First-principles data

Within PET-MAD-S 1.6 (machine-learned potential), CsRbAu₂S₄ [P4/m, tetragonal] is found to have a volume of the unit cell of 225.2 Å³, a number of formula units Z of 1 and a volume per atom of 28.15 Å³. YPaC₂ [I4₁/amd, tetragonal] was studied in r2SCAN meta-GGA, where its unit cell volume (16 atoms) equals 266.6 Å³.